r2SCAN+rVV10 run on KCdPuBr6 in P-31c finished: site moments (Pu) = 4.80 μB
DFT (r2SCAN) run on Sc3HfCo8 in R3m finished: site moments (Hf) = -0.36 μB